First-principles data

When Fe₅V (P4/mmm, No. 123) is calculated with r2SCAN meta-GGA, the orbital-resolved DOS at EF for V 3d (eV⁻¹ per V atom) is 0.41 and the orbital-resolved DOS at EF for Fe 3d (eV⁻¹ per Fe atom) is 0.41. When Ag₆Cl₁₂Ni (R3̄, No. 148) is calculated with HSE06 hybrid DFT, the maximum absolute local magnetic moment on Ni (atomic-sphere integration) is 1.68 μB. We ran r2SCAN meta-GGA on Ge₂Hf₂Ti (P4/mbm, No. 127) and found that its crystal density is 10.17 g/cm^3, its ΔE vs. competing phases is 43 meV/atom, its cohesive energy per atom is 5.79 eV atom⁻¹ and its D(EF) is 0.31 per eV per atom. When Ba4N2HBr (R-3m) (-0.75% biaxial strain in the (0001) plane) is calculated with DFT (PBEsol), the V/N is 25.3 Å³ per atom. We ran r2SCAN meta-GGA on Ni2PdSb (Pmmn) and found that its electronic density of states at the Fermi level N(EF) is 0.63 per eV per atom. When C₁₈H₂₆N₆O₁₀ (P1̄, No. 2) is calculated with r2SCAN+rVV10, the mean Bader basin volume V_Bader of C is 7.7 Å³, the mean Bader basin volume V_Bader of H is 4.5 Å³, the mean Bader basin volume V_Bader of O is 16.8 Å³ and the mean Bader basin volume V_Bader of N is 11.3 Å³. We ran r2SCAN meta-GGA on AuCa₅Ga₄ (P4/mmm, No. 123) and found that its plasma frequency is 5.68 eV, its Fermi-surface rms average of vF is 7.98 ×10⁵ m/s, its product of resistivity and mean free path is 12.9 ×10⁻¹⁶ Ω m², its lowest plasma frequency ωp is 4.94 eV, its highest plasma frequency ωp in any direction is 6.02 eV and its ρλ product along the best axis is 11.4 ×10⁻¹⁶ Ω m². We ran r2SCAN meta-GGA on the 193Ir Mössbauer spectrum of IrLa₂Ni₃Sb₄ (P4̄m2, No. 115) and found that its iridium isomer shift referenced to metallic iridium is -0.74 mm/s.